At the the study of a defect in DD-RSH-CAM (with r²SCAN's lattice and size correction) level, a Mg_Sc center in LaScS3 (Pnma) shows a defect's donor level by DD-RSH-CAM, below the conduction-band bottom of 2.78 eV, a defect's acceptor level by DD-RSH-CAM, above the valence-band top of 0.45 eV and a defect's deepest level by DD-RSH-CAM, from the nearer band edge of 0.45 eV. According to PBEsol, Rh2Al3 (I4/mmm) has a volume of 13.7 Å³/atom. At the HSE06+SOC level, a Zn0.6875Cd0.3125S0.75Se0.25/GaAs1−xSbx (x = 0.1875) heterostructure, strained to GaAs (110) (remark: this method failed a lab check: barrier for electrons) shows an electron barrier from the first layer into the second of 0.248 eV. According to r2SCAN, BaSr2TiO5 (Immm) has a quadrupole coupling size (Sr) of 50.1 MHz, a highest NQR line (Sr) of 8.13 MHz, a field gradient Vzz (Ti) of 1.59 ×10²¹ V/m², a field gradient's asymmetry (Ti) of 0.55, a quadrupole coupling size (Ti) of 9.51 MHz and a highest NQR line (Ti) of 1.97 MHz. According to r2SCAN, Sr3Mg6Zn5 (Pmmn) has a formation energy of -0.14 eV/atom. At the HSE06 level, CaAu2AgZn2 (P-3m1) shows a lowest optical phonon at the zone centre (negative if imaginary) of 55.03 cm⁻¹. At the r2SCAN level, Sr2BiSbO6 (C2/m) shows a formation energy of -2.23 eV/atom. At the PBEsol level, AlInSbBi (Pmm2) (under biaxial strain of -2.4% in the (010) plane) shows a volume of 32.3 Å³/atom. At the r2SCAN level, PdAuO2 (C2/m) shows an elastic constant (C44) of 34.6 GPa, an elastic constant (C55) of 19.6 GPa, an elastic constant (C66) of 27.9 GPa, an elastic constant (C15) of 24.5 GPa, an elastic constant (C25) of 10.1 GPa and an elastic constant (C35) of -3.9 GPa. According to r²SCAN+rVV10, La6AsP3S2 (C2/m) has a volume of 27.2 Å³/atom. At the r²SCAN+rVV10 level, SrNbO3(010)/BaHfN2(001) (remark: this method failed a lab check: work of separation) shows a work of separation of 3.21 J/m². At the r2SCAN level, WFe5Ir6 (Immm) shows a field gradient Vzz (W) of 4.96 ×10²¹ V/m². At the r²SCAN+rVV10 level, δ-NbN(100)/orthorhombic barium titanate (100) shows a shortest distance across of 2.06 Å and an interface dipole of -1.16 eV. According to HSE06, Zn7P10 (Fdd2) has an electronic permittivity of 11.0, a refractive index of 3.31, a birefringence of 0.165, a reflectance below the gap of 0.287 and an electronic polarisability of 56.1 Å³ per formula unit. At the r2SCAN level, zeta-Fe2N-type tungsten semicarbide shows a mean linear thermal expansion (100 K) of 3.2 ppm/K, a mean linear thermal expansion (200 K) of 4.4 ppm/K, a mean linear thermal expansion (300 K) of 5.1 ppm/K, a mean linear thermal expansion (400 K) of 5.5 ppm/K, a mean linear thermal expansion (500 K) of 5.7 ppm/K and a mean linear thermal expansion (700 K) of 6.0 ppm/K. In the lab, it shows a linear thermal expansion coefficient of 5.8 10⁻⁶/K (orthorhombic). At the r²SCAN+rVV10 level, LaBiS3 (P21/c) shows a field gradient Vzz (La) of 11.1 ×10²¹ V/m², a field gradient's asymmetry (La) of 0.87, a quadrupole coupling size (La) of 55.5 MHz, a highest NQR line (La) of 10.9 MHz, a field gradient Vzz (Bi) of -23.2 ×10²¹ V/m² and a field gradient's asymmetry (Bi) of 0.84. At the r2SCAN level, BaLa2VN4 (Cmcm) shows a mean field temperature of 114 K, a Curie Weiss temperature of 114 K and a magnon bandwidth of 220 meV. At the HSE06+SOC level, n-type conduction in BaSr2AlO4F (I4/mcm) shows a highest power factor over relaxation time (300 K) of 10 ×10¹⁰ W/(m K² s), a highest power factor over relaxation time (600 K) of 29 ×10¹⁰ W/(m K² s) and a highest power factor over relaxation time (900 K) of 42 ×10¹⁰ W/(m K² s). According to r2SCAN, CaPd8Zn4 (I4/mmm) has a field gradient Vzz (Ca) of -0.33 ×10²¹ V/m², a field gradient's asymmetry (Ca) of 0.00, a quadrupole coupling size (Ca) of 0.321 MHz, a highest NQR line (Ca) of 0.069 MHz, a field gradient Vzz (Zn) of 3.51 ×10²¹ V/m² and a field gradient's asymmetry (Zn) of 0.11. At the r²SCAN with HSE06 band edges level, a Sn_Sb center in Pa3Rh3Sb4 (I-43d) (in the growth limit that most favours this defect) shows a formation energy with Fermi level in mid gap of -0.01 eV. At the r²SCAN+U level, CuMg2WO6 (P21/c) shows a quadrupole coupling size (Mg) of 6.63 MHz, a highest NQR line (Mg) of 1.83 MHz, a field gradient Vzz (W) of 26.4 ×10²¹ V/m² and a field gradient's asymmetry (W) of 0.70. According to r2SCAN, VCuGa (I4mm) has a bulk modulus of 134 GPa. At the r2SCAN level, Ba3SrIn (Pmma) shows a net magnetic moment of 0.00 μB/atom. At the GLLB-SC level, orthorhombic zinc silicon nitride (Pna21) shows a calculated widest gap near the Fermi level of 5.209 eV and a calculated gap between filled and empty levels of 5.209 eV. At the r²SCAN+rVV10 level, C7H5ClO3 (P21/c) shows a field gradient Vzz (Cl) of 34.7 ×10²¹ V/m², a field gradient's asymmetry (Cl) of 0.16, a quadrupole coupling size (Cl) of 68.5 MHz and a highest NQR line (Cl) of 34.4 MHz. At the GW (G₀W₀@r²SCAN) level, Mg2SiO4 (Cmc21) shows a calculated least direct gap of 8.33 eV, a quasiparticle weight at valence top of 0.82 and a quasiparticle weight at conduction bottom of 0.86. In the lab, Mg2SiO4 (forsterite, Pnma) shows a band gap of 7.8 eV. At the r²SCAN+rVV10 level, the (21-30) surface of 2H-gallium(III) arsenide shows a surface energy of 0.77 J/m2. As measured, GaAs (F-43m) has a surface energy of 0.76 J/m² (single crystal, (110) face, double cantilever beam). According to r2SCAN, the (3-1-21) surface of Ag6MgF12 (R-3) has a work function of 6.61 eV. According to r2SCAN, ScMn6Ga6 (Imm2) has a resistivity times mean free path along worst axis of 53.6 ×10⁻¹⁶ Ω m². According to r2SCAN, Bi3W2SbO12 (P1) has a bulk over shear modulus of 1.24, a longitudinal sound speed of 3.63 km/s, a transverse sound speed of 2.26 km/s, a mean sound speed of 2.49 km/s, a Debye temperature of 309 K and a minimum lattice thermal conductivity of 0.78 W/(m K). At the r2SCAN level, Fe2Pd (Immm) shows a largest atomic moment of 3.11 μB, a magnetisation of 1.87 T, a size of the spin polarisation at Fermi level of 62 % and a lead of parallel spins over the best other order of 11 meV per magnetic atom. According to r²SCAN+U, Ce3PuO8 (Cmmm) has a sizes of spin moments (with spin-orbit coupling, Pu) of 3.47 μB and a net spin moment (with spin-orbit coupling) of 3.85 μB per formula unit.